{"formula": "YGe₃", "sg": "No. 63", "xc": "r2SCAN", "electronic contribution to the heat capacity [J/(mol K)]": 0.8}
{"formula": "BaZnGe", "sg": "No. 194", "xc": "r2SCAN", "electronic contribution to the heat capacity [J/(mol K)]": 0.3}